Computed values

EAM (force field) gives Fe3PdPtNi in P3m1 a unit cell volume (6 atoms) of 72.69 Å³ and a volume per atom of 12.11 Å³.
DFT-PBEsol gives Ti5NbAl2C4 in P3m1 a conventional cell volume of 150.5 Å³ and a number of atoms in the cell of 12.
PET-OMAD-S (machine-learned potential) gives GaAl₃PAs₃ in Pm, no. 6 a unit cell volume (8 atoms) of 177.6 Å³.
r²SCAN+D3(BJ)-ATM gives Al₂Si₂S₅O in Cm, no. 8 a unit cell volume (Z = 2) of 347.3 Å³.
SevenNet-l3i5 (machine-learned potential) predicts that Heusler HfPd₂Sn in Fm-3m, no. 225 has a cell volume V of 289.1 Å³ and a number of formula units Z of 4.
DFT-PBE gives InGaAlAs₃ in P3m1, no. 156 a cell volume V (6 atoms) of 153.4 Å³.
DFT (r2SCAN) predicts that CsCl-type RhAl has a volume of the conventional unit cell (2 atoms) of 26.38 Å³ and a volume per atom of 13.19 Å³.
DFT (r2SCAN) predicts that Sr₃CrSe₅ in P6₃/mcm, no. 193 has a volume of the conventional unit cell of 452.2 Å³ and a number of formula units Z of 2.
DFT-PBEsol gives Mn₄N in Pm-3m, no. 221 (remark: doubtful) a volume of the unit cell (Z = 1) of 50.21 Å³ and a volume per atom of 10.04 Å³.
PBE+U predicts that K₃MnTi₇O₁₇ in Cm, no. 8 has a unit cell volume of 740.3 Å³ and a number of atoms in the cell of 56.
DFT (r2SCAN) gives NbRuRhAl in P4mm, no. 99 a volume of the unit cell (4 atoms) of 58.16 Å³ and a volume per atom of 14.54 Å³.
BEEF-vdW gives Ti₃Fe₂Ga₃ in P-62m, no. 189 a unit-cell volume of 116.6 Å³ and a number of atoms in the cell of 8.
DFT (LDA) gives CaMgS₂ in P4/mmm, no. 123 a conventional cell volume of 78.41 Å³, a number of atoms in the cell of 4 and a volume per atom of 19.60 Å³.
DFT (LDA) predicts that fcc Ar in Fm-3m, no. 225 has a unit cell volume of 119.0 Å³ and a number of atoms in the cell of 4.
DFT (LDA) gives ZnSiSbAs in I2₁2₁2₁, no. 24 a conventional cell volume of 378.5 Å³ and a number of atoms in the cell of 16.
DFT (r2SCAN) predicts that ordered Ge₀.₂₅Si₀.₇₅ in P2/m, no. 10 has a volume of the unit cell of 165.8 Å³ and a number of atoms in the cell of 8.